Calculations on BaSb in C2/m with PET-OMAD-S (machine-learned potential) yield a unit cell volume (Z = 4) of 306.2 Å³.

Calculations on CaIBr in P3m1 with PBE yield a unit cell volume of 126.8 Å³, a number of formula units Z of 1 and a volume per atom of 42.25 Å³.

With r²SCAN+D3(BJ), we obtain for Hf₃TaS₂TeSe₅ in Pm a volume of the unit cell of 294.6 Å³ and a number of formula units Z of 1.

Calculations on Co₃Ni₄Pt in P2/m with PET-OMat-S (machine-learned potential) yield a volume of the conventional unit cell of 91.89 Å³ and a number of formula units Z of 1.